DFT results

In3AsS6 (P-1) by PET-MAD, harmonic, at constant volume, on a structure that the potential relaxed and DFT didn't => harmonic heat capacity at 298 K by a learned potential 231 J/(mol K)
Al2B5 (C2/m) by PET-MAD, harmonic, at constant volume, on a structure that the potential relaxed and DFT didn't => harmonic heat capacity at 298 K by a learned potential 103.6 J/(mol K)
CaMnHf2Se6 (C2/m) by PET-OMat, harmonic, at constant volume, on a structure that the potential relaxed and DFT didn't => harmonic heat capacity at 298 K by a learned potential 241 J/(mol K)
LiCa3Ni4H12 (Im-3m), element: Li by a learned potential, harmonic, at constant volume, on a structure that the potential relaxed and DFT didn't => harmonic heat capacity at 298 K by a learned potential 252 J/(mol K)
ZnBeS₂ (Pna2₁) by a learned potential, harmonic, at constant volume, on a structure that the potential relaxed and DFT didn't => harmonic heat capacity at 298 K by a learned potential 80.8 J/(mol K)
Co2Sn2Ge (P-3m1) by PET-MAD, harmonic, at constant volume, on a structure that the potential relaxed and DFT didn't => harmonic heat capacity at 298 K by a learned potential 117.0 J/(mol K)
Hf₆Al₇ (R3̄m) by a learned potential, harmonic, at constant volume, without any electrons' part, on a structure that the potential relaxed and DFT didn't => harmonic heat capacity at 298 K by a learned potential 296 J/(mol K)
Ca10Sb4O3 (I4/mmm), element: Ca by a learned potential, harmonic, at constant volume, without any electrons' part, on a structure that the potential relaxed and DFT didn't => harmonic heat capacity at 298 K by a learned potential 391 J/(mol K)
BaMo₂O₆ (P4/m) by PET-MAD, harmonic, at constant volume, on a structure that the potential relaxed and DFT didn't => harmonic heat capacity at 298 K by a learned potential 181.8 J/(mol K)
Sc3Al5O12 (Ia-3d) by a learned potential, harmonic, at constant volume, on a structure that the potential relaxed and DFT didn't => harmonic heat capacity at 298 K by a learned potential 334 J/(mol K)
BiAl₃O₆ (Cmc2₁) by PET-MAD, harmonic, at constant volume, on a structure that the potential relaxed and DFT didn't => harmonic heat capacity at 298 K by a learned potential 172 J/(mol K)
LaNbSe4 (P2/c) by PET-MAD, harmonic, at constant volume, on a structure that the potential relaxed and DFT didn't => harmonic heat capacity at 298 K by a learned potential 142.8 J/(mol K)
Mg₂₄Zn₄Ni₃SnO₃₂ (I4/mmm) by a learned potential, harmonic, at constant volume, without any electrons' part, on a structure that the potential relaxed and DFT didn't => harmonic heat capacity at 298 K by a learned potential 1222 J/(mol K)
ZrO (C2/m) by a learned potential, harmonic, at constant volume, without any electrons' part, on a structure that the potential relaxed and DFT didn't => harmonic heat capacity at 298 K by a learned potential 40.8 J/(mol K)
BaLaNbO5 (P-1) by PET-MAD, harmonic, at constant volume, on a structure that the potential relaxed and DFT didn't => harmonic heat capacity at 298 K by a learned potential 164.8 J/(mol K)
HfGeF8 (Cccm) by PET-MAD, harmonic, at constant volume, on a structure that the potential relaxed and DFT didn't => harmonic heat capacity at 298 K by a learned potential 199 J/(mol K)
FeTa₂O₆ (P4₂/mnm) by a learned potential, harmonic, at constant volume, on a structure that the potential relaxed and DFT didn't => harmonic heat capacity at 298 K by a learned potential 170.1 J/(mol K)
Al₄CO₄ (Cmc2₁) by a learned potential, harmonic, at constant volume, without any electrons' part, on a structure that the potential relaxed and DFT didn't => harmonic heat capacity at 298 K by a learned potential 140.4 J/(mol K)
Sr4CaO5 (R-3m) by a learned potential, harmonic, at constant volume, without any electrons' part, on a structure that the potential relaxed and DFT didn't => harmonic heat capacity at 298 K by a learned potential 220 J/(mol K)
Ca₂Pd₂O₅ (P2₁/c) by PET-MAD, harmonic, at constant volume, on a structure that the potential relaxed and DFT didn't => harmonic heat capacity at 298 K by a learned potential 176.4 J/(mol K)
Zn₄HfN₄ (Cmcm) by PET-MAD, harmonic, at constant volume, on a structure that the potential relaxed and DFT didn't => harmonic heat capacity at 298 K by a learned potential 180.0 J/(mol K)
Ni2WAl (P-1) by PET-MAD, harmonic, at constant volume, on a structure that the potential relaxed and DFT didn't => harmonic heat capacity at 298 K by a learned potential 91.2 J/(mol K)
Sc₄MoN₄ (P4/nmm) by PET-OMat, harmonic, at constant volume, on a structure that the potential relaxed and DFT didn't => harmonic heat capacity at 298 K by a learned potential 176.4 J/(mol K)
Sb₃Te₅ (P3̄m1) by PET-MAD, harmonic, at constant volume, on a structure that the potential relaxed and DFT didn't => harmonic heat capacity at 298 K by a learned potential 196.0 J/(mol K)
Mn₃WO₆ (R3̄) by a learned potential, harmonic, at constant volume, without any electrons' part, on a structure that the potential relaxed and DFT didn't => harmonic heat capacity at 298 K by a learned potential 199 J/(mol K)
Zn3SnO5 (Pmn21) by PET-MAD, harmonic, at constant volume, on a structure that the potential relaxed and DFT didn't => harmonic heat capacity at 298 K by a learned potential 175.5 J/(mol K)
Co5Ge2B (I4/mcm) by a learned potential, harmonic, at constant volume, without any electrons' part, on a structure that the potential relaxed and DFT didn't => harmonic heat capacity at 298 K by a learned potential 177.6 J/(mol K)
AgAu5Se3 (Imma) by PET-MAD, harmonic, at constant volume, on a structure that the potential relaxed and DFT didn't => harmonic heat capacity at 298 K by a learned potential 217.8 J/(mol K)
CuZrO₃ (P1̄) by PET-OMat, harmonic, at constant volume, on a structure that the potential relaxed and DFT didn't => harmonic heat capacity at 298 K by a learned potential 98.5 J/(mol K)
Mg₂GaSbN₄ (Pc) by a learned potential, harmonic, at constant volume, without any electrons' part, on a structure that the potential relaxed and DFT didn't => harmonic heat capacity at 298 K by a learned potential 140.8 J/(mol K)
Sr₃Ga₃TaSi₂O₁₄ (P321) by a learned potential, harmonic, at constant volume, without any electrons' part, on a structure that the potential relaxed and DFT didn't => harmonic heat capacity at 298 K by a learned potential 412 J/(mol K)
MnGeS₃ (C222₁) by PET-OMat, harmonic, at constant volume, on a structure that the potential relaxed and DFT didn't => harmonic heat capacity at 298 K by a learned potential 112.5 J/(mol K)